Task: estimate the r2SCANh result for NiCoO3 in No. 146.
Answer: atomic volume 8.6 A^3/atom

Q: What does DFT-r2SCAN give for Ca2Ag2Al3 in No. 12?
A: The atomic volume is 21.3 A^3/atom.

Q: What does DFT-HSE06 give for YNi4In in No. 216?
A: The atomic volume is 14.2 A^3/atom.

Task: estimate the r2SCAN+rVV10 result for C24H24N6O8S2Zn in No. 2.
Answer: atomic volume 9.0 A^3/atom